Calculated properties

compound  space group  case  method  remark  result
amorphous aluminum-magnesium-oxygen (28.6 at.% Al, 14.3 at.% Mg and 57.1 at.% O)  -  Hf_{Al}, site-averaged  HSE06 hybrid DFT  this method failed its lab check; a learned potential made the glass  charge-state transition level (0/+) referenced to the VBM 4.98 eV; charge-state transition level (0/+) under the CBM 0.19 eV; charge-state transition level (-/0) referenced to the VBM 4.78 eV; charge-state transition level (-/0) under the CBM 0.40 eV; charge-state transition level (-/+) referenced to the VBM 4.88 eV; charge-state transition level (-/+) under the CBM 0.30 eV
PuRh2Au  P4/mmm, No. 123  -  r2SCAN meta-GGA  -  real relative permittivity (n² − k²) at 633 nm 14; imaginary permittivity ε″ at 633 nm 18
Co2Pt4AuCu  P4mm  -3% biaxial strain in the (110) plane  HSE06 hybrid DFT  -  calculated bandgap energy 0.0 eV
KMgBi  P4/nmm, No. 129  -  r²SCAN+rVV10  -  stiffness coefficient c11 55.2 GPa; stiffness coefficient c12 7.4 GPa; stiffness coefficient c13 13.5 GPa; stiffness coefficient c33 37.4 GPa; stiffness coefficient c44 10.4 GPa; stiffness coefficient c66 19.6 GPa
CaAuP  P63/mmc, No. 194  -  r2SCAN meta-GGA  -  E_f -1.0 eV/atom
double perovskite Sr2InNbO6  P21/c, No. 14  (010) surface plane, film 11.5 angstroms in thickness  HSE06 hybrid DFT  -  calculated lowest direct bandgap 4.217 eV
wollastonite (calcium metasilicate)  P-1, No. 2  -  r2SCAN meta-GGA  -  Fröhlich polaron constant α of conduction electrons 2.35; binding energy of the electron polaron 166 meV; polaron-renormalized electron effective mass 0.79 m₀; dimensionless Fröhlich hole–phonon coupling constant 10.0; mean longitudinal optical phonon energy 69 meV
NaPbLaCl6  P-31c  -  r²SCAN+rVV10  -  n(Pb 6s) per atom summed over filled states 2.0; mean energy of the filled lead 6s states measured from the valence band edge -5.76 eV; n(Pb 6p) per atom summed over filled states 1.2; n(La 5d) per atom summed over filled states 1.5; n(La 4f) per atom summed over filled states 0.2; mean energy of the filled lanthanum 4f states measured from the valence band edge -1.30 eV